compound & symmetry & theory & result \\
\hline
hexagonal Zn2In3 & P63/mmc & r2SCAN & n(Zn 3d) per atom summed over filled states 9.9; DOS-weighted average of E − EF over occupied Zn 3d states -7.80 eV; n(In 5s) per atom summed over filled states 1.4; DOS-weighted average of E − EF over occupied In 5s states -5.20 eV; n(In 5p) per atom summed over filled states 2.2; DOS-weighted average of E − EF over occupied In 5p states -3.33 eV \\
orthorhombic Sr2Ga3Ge & Fmmm & r2SCAN & n(Ge 4p) per atom summed over filled states 3.3; DOS-weighted average of E − EF over occupied Ge 4p states -2.65 eV \\
tetragonal MoIrZn2 & P4mm & r2SCAN & n(Mo 4d) per atom summed over filled states 5.5; DOS-weighted average of E − EF over occupied Mo 4d states -2.57 eV; n(Ir 5d) per atom summed over filled states 8.1; DOS-weighted average of E − EF over occupied Ir 5d states -3.32 eV; n(Zn 3d) per atom summed over filled states 10; DOS-weighted average of E − EF over occupied Zn 3d states -7.58 eV \\
hexagonal NbMnGe & P-62m & r2SCAN & n(Ge 4p) per atom summed over filled states 3.1; DOS-weighted average of E − EF over occupied Ge 4p states -3.77 eV \\
triclinic Cr2Ni9As & P-1 & r2SCAN & n(Cr 3d) per atom summed over filled states 5.1; DOS-weighted average of E − EF over occupied Cr 3d states -2.40 eV; n(Ni 3d) per atom summed over filled states 8.8; DOS-weighted average of E − EF over occupied Ni 3d states -2.04 eV; n(As 4s) per atom summed over filled states 1.6; DOS-weighted average of E − EF over occupied As 4s states -12.80 eV \\
monoclinic gadolinium niobate & P2/c & r2SCAN & n(O 2p) per atom summed over filled states 4.8; centroid of the occupied O 2p PDOS (E_VBM = 0) -2.15 eV \\
La8CoPt2 & C2/m & r2SCAN & n(La 5d) per atom summed over filled states 2.2; DOS-weighted average of E − EF over occupied La 5d states -1.44 eV; n(La 4f) per atom summed over filled states 0.1; DOS-weighted average of E − EF over occupied La 4f states -1.53 eV; n(Co 3d) per atom summed over filled states 7.9; DOS-weighted average of E − EF over occupied Co 3d states -1.69 eV \\
orthorhombic MnCr2RuO8 & Cmmm & r2SCAN+U & n(Mn 3d) per atom summed over filled states 4.8; DOS-weighted average of E − EF over occupied Mn 3d states -4.75 eV; n(Cr 3d) per atom summed over filled states 4.0; DOS-weighted average of E − EF over occupied Cr 3d states -3.04 eV; n(Ru 4d) per atom summed over filled states 5.7; DOS-weighted average of E − EF over occupied Ru 4d states -4.04 eV \\
tetragonal tristrontium silicate & P4/ncc & r2SCAN & n(Si 3p) per atom summed over filled states 0.9; centroid of the occupied Si 3p PDOS (E_VBM = 0) -4.37 eV; n(O 2p) per atom summed over filled states 5.3; centroid of the occupied O 2p PDOS (E_VBM = 0) -2.36 eV \\
ZnGa2VO6 & C2/c & r2SCAN+U & n(Zn 3d) per atom summed over filled states 9.9; centroid of the occupied Zn 3d PDOS (E_VBM = 0) -5.48 eV; n(Ga 4s) per atom summed over filled states 0.5; centroid of the occupied Ga 4s PDOS (E_VBM = 0) -7.04 eV; n(Ga 4p) per atom summed over filled states 0.7; centroid of the occupied Ga 4p PDOS (E_VBM = 0) -4.91 eV \\
Na2MnCr2Se6 & C2/m & r2SCAN & n(Mn 3d) per atom summed over filled states 5.3; centroid of the occupied Mn 3d PDOS (E_VBM = 0) -3.63 eV; n(Cr 3d) per atom summed over filled states 4.7; centroid of the occupied Cr 3d PDOS (E_VBM = 0) -2.22 eV; n(Se 4p) per atom summed over filled states 4.7; centroid of the occupied Se 4p PDOS (E_VBM = 0) -2.82 eV \\
rock-salt erbium antimonide & Fm-3m & r2SCAN+rVV10 & n(Er 5d) per atom summed over filled states 2.0; n(Sb 5s) per atom summed over filled states 1.5; DOS-weighted average of E − EF over occupied Sb 5s states -9.24 eV; n(Sb 5p) per atom summed over filled states 3.9; DOS-weighted average of E − EF over occupied Sb 5p states -2.37 eV \\
monoclinic Pd2Au3Sn2 & C2/m & r2SCAN & n(Sn 5p) per atom summed over filled states 2.6; DOS-weighted average of E − EF over occupied Sn 5p states -3.94 eV \\
orthorhombic SrIr6In6 & Immm & r2SCAN & n(Ir 5d) per atom summed over filled states 8.1; DOS-weighted average of E − EF over occupied Ir 5d states -2.47 eV; n(In 5s) per atom summed over filled states 1.1; DOS-weighted average of E − EF over occupied In 5s states -6.11 eV; n(In 5p) per atom summed over filled states 2.1; DOS-weighted average of E − EF over occupied In 5p states -3.72 eV \\
hexagonal Ta2Fe3Pt & P63/mmc & r2SCAN & n(Ta 5d) per atom summed over filled states 4.1; DOS-weighted average of E − EF over occupied Ta 5d states -2.40 eV; n(Fe 3d) per atom summed over filled states 6.7; DOS-weighted average of E − EF over occupied Fe 3d states -2.92 eV; n(Pt 5d) per atom summed over filled states 8.8; DOS-weighted average of E − EF over occupied Pt 5d states -4.79 eV \\
tetragonal Zr12TaIn3 & P4/mmm & r2SCAN & n(In 5p) per atom summed over filled states 2.5; DOS-weighted average of E − EF over occupied In 5p states -2.32 eV \\